Simulation summary

At the r²SCAN+rVV10 level, BaTe2 (I4/mcm) shows a S_vib(50 K) of 33.3 J/(mol K), a S_vib(100 K) of 72.6 J/(mol K), a S_vib(200 K) of 120.6 J/(mol K), a S_vib(298 K) of 149.7 J/(mol K), a S_vib(600 K) of 201.6 J/(mol K) and a S_vib(1000 K) of 239.7 J/(mol K).

According to r²SCAN+rVV10, LiTcO4·3H2O (P6_3mc) has a S_vib(50 K) of 20 J/(mol K), a S_vib(100 K) of 66 J/(mol K), a S_vib(200 K) of 159 J/(mol K), a S_vib(298 K) of 237 J/(mol K), a S_vib(600 K) of 412 J/(mol K) and a S_vib(1000 K) of 562 J/(mol K).

At the DFT-r2SCAN level, rutile SnO2 (P4_2/mnm) shows a S_vib(50 K) of 2.4 J/(mol K), a S_vib(100 K) of 11.4 J/(mol K), a S_vib(200 K) of 33.3 J/(mol K), a S_vib(298 K) of 52.8 J/(mol K), a S_vib(600 K) of 96.9 J/(mol K) and a S_vib(1000 K) of 132.9 J/(mol K). As measured, it has a standard entropy of 49 J/(mol K) (tetragonal, 298.15 K).

At the DFT-r2SCAN level, reedmergnerite (NaSi3BO8) shows a S_vib(50 K) of 10 J/(mol K), a S_vib(100 K) of 42 J/(mol K), a S_vib(200 K) of 113 J/(mol K), a S_vib(298 K) of 181 J/(mol K), a S_vib(600 K) of 344 J/(mol K) and a S_vib(1000 K) of 491 J/(mol K).